formula  space group  method  density [g/cm³]  energy above competing phases [meV/atom]  cohesive energy [eV/atom]  states at Fermi level [per eV per atom]
Ti3MoN4  Pm-3m  r2SCAN  6.37  95  6.35  0.56